Calculated properties

Mg$_{4}$Cu$_{2}$In$_{5}$ [P2/m, no. 10]
functional: DFT (r2SCAN)
elastic constant C$_{46}$: 0.5 GPa

SiB$_{3}$ [Imma, no. 74], $\mathrm{As_{Si}}$ defect, on the 8i (0.23, 0.25, 0.56) site
functional: r²SCAN with HSE06 band edges
(1+/0) CTL above the VBM: 1.92 eV
donor ionization energy (1+/0): 0.26 eV